Q: What does r2SCAN meta-GGA give for tetragonal Sc2HfSi2 (space group P4/mbm)?
A: The bulk modulus B is 107 GPa.

Task: estimate the r²SCAN+rVV10 result for triclinic ordered Rb0.25Na0.25Li1.5Si2O5 (space group P1).
Answer: bulk modulus B 48 GPa

Task: estimate the r2SCAN meta-GGA result for rhombohedral Cu3Co3Se8 (space group R-3m).
Answer: bulk modulus B 95 GPa

Task: estimate the SevenNet-0 (machine-learned potential) result for galena (PbS) (space group Fm-3m).
Answer: bulk modulus B 50 GPa
As measured, it has a bulk modulus of 58.6 GPa (galena, 298 K, adiabatic, from single-crystal constants).

Q: What does r²SCAN+U give for rhombohedral InMoO3 (space group R3c)?
A: The bulk modulus B is 187 GPa.

Task: estimate the DFT (PBEsol) result for monoclinic SrCaZr3O8 (space group Cm).
Answer: bulk modulus B 116 GPa

Q: What does r²SCAN+rVV10 give for MgHgTe2 (space group Pmn21)?
A: The bulk modulus B is 41 GPa.

Q: What does r²SCAN+rVV10 give for InSnS2Cl (space group Pnma)?
A: The bulk modulus B is 29 GPa.

Task: estimate the r2SCAN meta-GGA result for orthorhombic Pd3Au2Sb (space group Cmmm).
Answer: bulk modulus B 140 GPa

Q: What does r²SCAN+rVV10 give for orthorhombic BaIBr (space group Pnma)?
A: The bulk modulus B is 30 GPa.

Task: estimate the r2SCAN meta-GGA result for BaPt (space group P63/mmc).
Answer: bulk modulus B 55 GPa

Task: estimate the MACE-MPA-0 (machine-learned potential) result for hexagonal Zr6CuGa2 (space group P-62m).
Answer: bulk modulus B 106 GPa

Task: estimate the optB86b-vdW result for perovskite KTaO3.
Answer: bulk modulus B 199 GPa
As measured, it has a bulk modulus of 230 GPa.

Task: estimate the r2SCAN meta-GGA result for monoclinic CsYbP2O7 (space group P21/c).
Answer: bulk modulus B 44 GPa

Task: estimate the HSE06 hybrid DFT result for tetragonal ScCuSe2 (space group P-421m).
Answer: bulk modulus B 71 GPa

Q: What does r2SCAN meta-GGA give for BaPdPtAu3 (space group P-6m2)?
A: The bulk modulus B is 113 GPa.